Calculated properties

Calculations on zinc blende AlP in F-43m (under uniaxial strain of -1% in the [111] direction) with B3LYP yield a calculated smallest direct gap of 4.602 eV. Measurements on unstrained AlP (zincblende, F-43m) find a smallest direct gap of 3.62 eV (300 K, excitonic gap, photoluminescence).